## SrLa3Mn3AlSi4B12 [P1]
r²SCAN results
net moment per formula unit: 0.00 μB

## TlMn2F5 [Imm2]
r2SCAN+U results
total magnetic moment per formula unit: 0.00 μB

## Pr2NBi [P4/nmm]
HSEsol results
remark: other calculations of this phase find no net moment
total spin moment per formula unit: 3.92 μB

## LaDyMg2 [P4/mmm]
r²SCAN results
remark: 4f moments left out
total magnetic moment: 0.00 μB per formula unit